{"formula": "HfNbCrN3", "sg": "P3m1", "xc": "WC", "remark": "another spin order may be lower", "magnetic moment per formula unit [μB]": 2.18}